Within r2SCAN+U, orthorhombic Ni₂GaO₂(BO₃) in #55 is found to have a net moment of 0.00 μB/atom.

the wurtz-stannite Cu₂HgSiSe₄(110)/hexagonal ZnO(10-10) interface was studied in r2SCAN+rVV10, where its work of separation equals 0.56 J/m², its shortest distance across equals 2.01 Å and its interface dipole equals 0.12 eV.

Within r2SCAN+rVV10, the tetragonal ZrAl₃(001)/cubic SrTiO₃(100) interface is found to have a shortest distance across of 1.93 Å and an interface dipole of 0.174 eV.

Within r2SCAN+U, orthorhombic Rb₃UO₄ in #65 is found to have an energy above hull of 0.0 meV/atom and a density of 5.79 g/cm³.

Within r2SCAN, PdCu3Au3 in R-3 is found to have a permittivity at 633 nm (ε1) of -8.2 and a permittivity at 633 nm (ε2) of 13.

Cr2PaNpO8 in C2 was studied in r2SCAN+U shifted to the HSE06 gap, where its refractive index at long wavelengths equals 2.28, its electronic permittivity equals 5.18, its refractive index at 589 nm equals 2.36, its birefringence at long wavelengths equals 0.255, its birefringence at 589 nm equals 0.293 and its Abbe number equals 19.

trigonal La₄AsO₂ in #147 was studied in r2SCAN+rVV10, where its density equals 6.56 g/cm³, its energy above competing phases equals 56 meV/atom, its cohesive energy equals 5.92 eV/atom and its states at Fermi level equals 0.41 per eV per atom.

Y10C3Bi4 in I4/mmm was studied in r2SCAN+rVV10, where its bulk modulus equals 75 GPa.

An O dopant on a F site in rhombohedral BaGeF₆ in #166 (growth conditions giving the lowest defect formation energy) was studied in r2SCAN with HSE06 band edges, where its formation energy with Fermi level at valence band top (charge +2) equals -0.25 eV, its formation energy with Fermi level at valence band top (charge +1) equals 0.44 eV, its formation energy with Fermi level at valence band top (charge 0) equals 1.83 eV and its formation energy with Fermi level at valence band top (charge -1) equals 6.13 eV.

K3La3PtO8 in R-3m was studied in HSE06, where its theoretical band gap equals 3.11 eV.

Within r2SCAN, monoclinic Ra₂N₂H in #15 is found to have an energy above hull of 45 meV/atom, a cohesive energy of 3.47 eV/atom, a density of 7.05 g/cm³ and a formation energy with spin-orbit coupling of -0.499 eV/atom.

tetragonal Ca₄AsPO in #107 was studied in r2SCAN (remark: signs depend on the cell's orientation), where its electrons' part of the Pockels coefficient (r13) equals 0.08 pm/V, its electrons' part of the Pockels coefficient (r51) equals 0.08 pm/V and its electrons' part of the Pockels coefficient (r33) equals -0.19 pm/V.